{"compound": "Pd2Rh2Ni", "space_group": "Cm", "method": "PBEsol", "unit-cell volume (10 atoms) [Å³]": 133.5}
{"compound": "chalcopyrite cadmium silicon arsenide", "method": "PBEsol", "unit-cell volume (Z = 4) [Å³]": 378.5}
{"compound": "Li6 O7 V2", "space_group": "P-1", "method": "r2SCAN", "unit-cell volume (Z = 1) [Å³]": 133.5, "volume per atom [Å³]": 8.900}
{"compound": "Al2 Pt1 Rh1 Ti2", "space_group": "P-6m2", "method": "PBEsol", "unit-cell volume (6 atoms) [Å³]": 88.03, "volume per atom [Å³]": 14.67}
{"compound": "orthorhombic barium bromide", "method": "PET-OMAD-S (machine-learned potential)", "unit-cell volume [Å³]": 395.6, "number of atoms in the cell": 12, "volume per atom [Å³]": 32.97}
{"compound": "θ-Al2Cu", "space_group": "I4/mcm", "method": "PET-OMAD-S (machine-learned potential)", "unit-cell volume (Z = 4) [Å³]": 173.5}
{"compound": "Bi6 Ge17 Mg49 Sb4", "space_group": "F-43m", "method": "HSE06", "unit-cell volume (Z = 4) [Å³]": 7405, "volume per atom [Å³]": 24.36}
{"compound": "SiGe", "space_group": "R-3m", "method": "PET-OMAD-S (machine-learned potential)", "unit-cell volume (hexagonal axes) [Å³]": 255.2, "number of formula units Z": 6}
{"compound": "N3 Nb1 Ta2", "space_group": "P3m1", "method": "PBEsol", "unit-cell volume (12 atoms) [Å³]": 153.9, "volume per atom [Å³]": 12.82}
{"compound": "zinc phosphide", "space_group": "P-3m1", "method": "PBEsol", "unit-cell volume (5 atoms) [Å³]": 80.82}
{"compound": "Ac3 Ba1", "space_group": "I4/mmm", "method": "r2SCAN", "unit-cell volume [Å³]": 387.9, "number of atoms in the cell": 8}
{"compound": "Mn2 V2 W1", "space_group": "R-3m", "method": "HSE06", "unit-cell volume (hexagonal axes) [Å³]": 186.9, "number of formula units Z": 3, "volume per atom [Å³]": 12.46}
{"compound": "Ga1 Ge1", "space_group": "F-43m", "method": "rSCAN", "unit-cell volume (8 atoms) [Å³]": 187.8}
{"compound": "As1 Li1 Se2", "space_group": "Pnma", "method": "r2SCAN", "unit-cell volume [Å³]": 379.8, "number of atoms in the cell": 16}
{"compound": "Ge2 Tc2 Th1", "space_group": "I4/mmm", "method": "r2SCAN", "unit-cell volume [Å³]": 187.2, "number of atoms in the cell": 10, "volume per atom [Å³]": 18.72}
{"compound": "alpha-tin selenide", "space_group": "Pnma", "method": "PBE+D3", "unit-cell volume (Z = 4) [Å³]": 209.9}
{"compound": "Li2 S4 Ta1 V1", "space_group": "Amm2", "method": "r2SCAN", "unit-cell volume [Å³]": 240.8, "number of formula units Z": 2}
{"compound": "Ni6IrZn3Ga2", "space_group": "P-3m1", "method": "r2SCAN", "unit-cell volume (24 atoms) [Å³]": 288.7}
{"compound": "Hf1 Si2 Ti1", "space_group": "C2", "method": "SevenNet-0 (machine-learned potential)", "unit-cell volume [Å³]": 129.0, "number of atoms in the cell": 8}
{"compound": "Al1 Cu4 Ge1 Sc1 Ti1", "space_group": "P4/mmm", "method": "PBEsol", "unit-cell volume (Z = 1) [Å³]": 109.7}
{"compound": "Al3 Si2", "space_group": "Pmma", "method": "PBEsol", "unit-cell volume (Z = 4) [Å³]": 357.2}
{"compound": "Ba1 O3 Sc1", "space_group": "Pm-3m", "method": "PBEsol", "unit-cell volume [Å³]": 71.17, "number of formula units Z": 1, "volume per atom [Å³]": 14.23}
{"compound": "EuFeF6", "space_group": "R-3", "method": "r2SCAN", "unit-cell volume (hexagonal axes) [Å³]": 393.4, "number of formula units Z": 3, "volume per atom [Å³]": 16.39}
{"compound": "Li4Co3CrO8", "space_group": "R-3m", "method": "r2SCAN+U", "unit-cell volume (hexagonal axes) [Å³]": 390.7, "number of atoms in the cell": 48, "volume per atom [Å³]": 8.140}
{"compound": "Ga1 In2 P1 Sb2", "space_group": "I-4m2", "method": "PBEsol", "unit-cell volume [Å³]": 352.6, "number of formula units Z": 2}
{"compound": "Ba2 Cu1 O3", "space_group": "C2/m", "method": "r2SCAN+U", "unit-cell volume (Z = 4) [Å³]": 413.8}
{"compound": "HfAl7", "space_group": "Fm-3m", "method": "rev-vdW-DF2", "unit-cell volume (32 atoms) [Å³]": 547.3}
{"compound": "Bi1 Pt3 Sb2", "space_group": "Cmcm", "method": "PBEsol", "unit-cell volume [Å³]": 509.9, "number of atoms in the cell": 24}
{"compound": "CdZnSe2", "space_group": "P-4m2", "method": "PBEsol", "unit-cell volume [Å³]": 100.6, "number of formula units Z": 1}
{"compound": "As2 Mn1 Sr2", "space_group": "Ibam", "method": "r2SCAN+rVV10", "unit-cell volume (20 atoms) [Å³]": 538.4, "volume per atom [Å³]": 26.92}
{"compound": "Fr2AgAmBr6", "space_group": "Fm-3m", "method": "r2SCAN+rVV10", "unit-cell volume (40 atoms) [Å³]": 1442, "volume per atom [Å³]": 36.05}
{"compound": "Y2B3H", "space_group": "R-3m", "method": "r2SCAN", "unit-cell volume (hexagonal axes) [Å³]": 429.1, "number of formula units Z": 6}